Simulation summary

| compound | space group | system | functional | calculated min. direct gap [eV] |
|---|---|---|---|---|
| In$_5$Ga$_2$P$_5$As$_2$ | #160 | (0001) in-plane biaxial strain of +0.75% | SCAN+rVV10 | 0.334 |